Computed values

Formula & Space group & Case & Theory & Result \\
\hline
TaVO4 & P21/c & - & r2SCAN+U & volume 11 Å³ per atom \\
Mn1 Mo1 N4 Rb2 & C2 & - & r²SCAN & magnetic moment 0.1 μB per atom \\
Be1 Li1 P1 & P4/nmm & Li interstitial & r2SCAN with HSE06 band edges & transition level above valence band (+1/0) 1.75 eV; transition level below conduction band (+1/0) 0.02 eV \\
Au1 Na2 Sb2 & C2/m & - & r2SCAN+rVV10 & calculated band gap with spin-orbit coupling 0.00 eV \\